| Formula | Space group | System | Method | Remark | Result |
|---|---|---|---|---|---|
| orthorhombic RbNaNiP2 | #63 | - | r2SCAN shifted to the HSE06 gap | - | calculated onset above band gap 0.18 eV; onset of direct absorption at 10 per μm 2.28 eV |
| tetragonal Ag2ZnSiTe4 | #121 | - | r2SCAN + spin-orbit coupling | The undoped crystal's own electrons and holes change the coefficient by 10 μV/K or more up to 10¹⁸ per cm³ at 600 K and up to 10¹⁹ at 900 K, and the second set's often at heavier doping and lower temperature too. Those values, of which some even have their sign reversed, hang on the gap, and on giving electrons and holes the same relaxation time. r2SCAN usually makes a gap too narrow. HSE06 gives these bands a gap of 0.75 eV | undoped conductivity over relaxation time (a, 300 K) 0.0012 ×10¹⁸ per Ω m s; undoped conductivity over relaxation time (a, 600 K) 0.093 ×10¹⁸ per Ω m s; undoped conductivity over relaxation time (a, 900 K) 0.60 ×10¹⁸ per Ω m s; undoped conductivity over relaxation time (c, 300 K) 0.00075 ×10¹⁸ per Ω m s; undoped conductivity over relaxation time (c, 600 K) 0.065 ×10¹⁸ per Ω m s; undoped conductivity over relaxation time (c, 900 K) 0.42 ×10¹⁸ per Ω m s |
| tetragonal La2Cd2SbPO2 | #99 | - | DFT (r2SCAN) | - | electron effective mass 0.42 electron masses |
| rhombohedral BaMg2As2O8 | #148 | 4.5 GPa | DFT (PBEsol) | without LO-TO splitting | highest zone-center phonon 896 cm⁻¹ |